| formula | space group | system | functional | remark | result |
|---|---|---|---|---|---|
| orthorhombic Ti3Rh6In2Sn | Immm | - | DFT-PBEsol | without LO-TO splitting | highest-frequency Γ mode without LO–TO splitting 247 1/cm |
| triclinic SrH2BrF8 | P-1 | - | DFT (r2SCAN) | - | ΔHf -1.94 eV per atom |
| tetragonal ScNi4P3 | P4/mmm | - | DFT (r2SCAN) | - | wavelength of the reflectance dip 610 nm; reflectance at the dip minimum 43 % |
| monoclinic Y3Ag2Ge4 | C2/m | - | DFT (r2SCAN) | - | plasma frequency ωp 3.30 eV; r.m.s. Fermi speed 5.20 ×10⁵ m/s; ρλ 26.8 ×10⁻¹⁶ Ω m²; lowest Drude plasma frequency 2.18 eV; ħω_p (max) 4.00 eV; product of bulk resistivity and mean free path (ρ0λ) along the optimal axis 21.6 ×10⁻¹⁶ Ω m² |
| orthorhombic arsenic pentoxide | P2_12_12_1 | Li at an interstitial site | hybrid DFT (HSE06) | further charges may be stable | trap level Et − Ev (0/+) 3.70 eV; trap depth Ec − Et (0/+) 0.07 eV |
| hexagonal Y3CuGeS7 | P6_3 | - | DFT (r2SCAN) | - | maximum squared thickness-shear coupling factor 28.3 %; thin-film piezo coefficient e31f (max.) 1.88 C/m2; energy-harvesting figure of merit FOM_max 17.4 GPa |
| LiAgSb2Se4 | P2/m | - | DFT (r2SCAN) | - | barycentre of the filled part of the Se 4p band referenced to the valence band edge Ev -3.33 eV |
| orthorhombic Hf2Rh5Ga | Pbam | - | DFT (r2SCAN) | - | net magnetic moment μ 0.00 Bohr magnetons per atom |
| orthorhombic V3CAs | Cmcm | - | DFT (r2SCAN) | - | plasma frequency ωp 3.51 eV; r.m.s. Fermi speed 2.98 ×10⁵ m/s; ρλ 12.6 ×10⁻¹⁶ Ω m²; lowest Drude plasma frequency 2.97 eV; ħω_p (max) 3.84 eV; product of bulk resistivity and mean free path (ρ0λ) along the optimal axis 10.9 ×10⁻¹⁶ Ω m² |
| tetragonal ordered ZnTe0.5Se0.5 | P-4m2 | conduction electrons | HSE06 with spin–orbit coupling | - | thermoelectric power at 900 K and a carrier density of 1e+18 cm⁻³ -393 μV K⁻¹; thermoelectric power at 900 K and a carrier density of 1e+19 cm⁻³ -206 μV K⁻¹; thermoelectric power at 900 K and a carrier density of 1e+20 cm⁻³ -87 μV K⁻¹ |
| monoclinic Sr6NiRu2O12 | C2/m | for T = 600 K | r²SCAN+U | - | a-axis κph within one 100 nm crystallite 1.7 W m-1 K-1; single-grain lattice thermal conductivity κl (b axis, 100 nm grain) 1.9 W m-1 K-1; intragrain lattice thermal conductivity along c for a grain size of 100 nm 1.6 W m-1 K-1 |
| NbV3(PO4)6 | P1 | - | r²SCAN+U | - | bulk-to-shear modulus ratio 1.39; vl 6.14 km s⁻¹; transverse acoustic velocity 3.72 km s⁻¹; average sound speed v_avg 4.11 km s⁻¹; Debye temperature (ΘD) 519 K; minimum phonon thermal conductivity 1.4 W m-1 K-1 |
| monoclinic NaCuUS4 | P2_1/m | - | DFT (r2SCAN) | - | modulus of the U atomic spin moment with SO coupling 1.34 μB |
| tetragonal ordered K0.5Cs0.5AlSi | P4mm | - | MACE-MPA-0 (machine-learned potential) | - | lowest zone-center optical phonon frequency (negative if imaginary) 68.18 1/cm |
| orthorhombic MgZr2O5 | Cmcm | conduction electrons | HSE06 with spin–orbit coupling | - | thermoelectric power at 900 K and a carrier density of 1e+18 cm⁻³ -727 μV K⁻¹; thermoelectric power at 900 K and a carrier density of 1e+19 cm⁻³ -529 μV K⁻¹; thermoelectric power at 900 K and a carrier density of 1e+20 cm⁻³ -332 μV K⁻¹; thermoelectric power at 900 K and a carrier density of 1e+21 cm⁻³ -147 μV K⁻¹ |
| monoclinic AgHfO(PO4) | C2/c | for T = 300 K | DFT (r2SCAN) | - | a-axis κph within one 100 nm crystallite 1.3 W m-1 K-1; single-grain lattice thermal conductivity κl (b axis, 100 nm grain) 1.1 W m-1 K-1; intragrain lattice thermal conductivity along c for a grain size of 100 nm 2.0 W m-1 K-1 |
| orthorhombic In2GeS4 | Pnma | H at an interstitial site | DD-RSH-CAM | - | trap level Et − Ev (-/+) 1.26 eV; trap depth Ec − Et (-/+) 0.17 eV |
| hexagonal TaMoIr6 | P-6m2 | - | DFT-PBEsol | - | ΔHf -0.52 eV per atom |
| triclinic Mn7Al12 | P-1 | - | DFT (r2SCAN) | - | ΔHf -0.22 eV per atom |
| tetragonal Cu8Ag | I4/mmm | - | DFT (r2SCAN) | - | imaginary dielectric function ε2 (interband only) at 3 eV 6.4; imaginary dielectric function ε2 (interband only) at 5 eV 6.7 |
| triclinic Ba8Fe8O21 | P1 | - | r²SCAN+U shifted to the HSE06 gap | - | computed E_onset − Eg 0.21 eV; direct absorption onset at α = 10 μm⁻¹ 2.10 eV; α at 589 nm (direct transitions only) 10 per μm; ideal solar cell efficiency η (thickness L = 0.5 μm, direct absorption) 25.2 % |
| CoAuS2 | P63/mmc | at 600 K | DFT (r2SCAN) | - | third-order force as a percentage of the second-order force for classical thermal displacements 21; percentage of the inverse lifetime of heat-carrying phonons due to four-phonon collisions 19; tunnelling contribution as a percentage of thermal conductivity 1 |
| cubic ordered In0.125Ga0.875N | F-43m | - | DFT (r2SCAN) | - | V/N 11.9 A^3/atom |
| C17H13N | C2/c | - | r²SCAN+rVV10 shifted to the HSE06 gap | - | refractive index at 589 nm at 5° to the c axis 1.62; refractive index at 589 nm for light polarized along b 1.97; refractive index at 589 nm nearly parallel to a* 2.17 |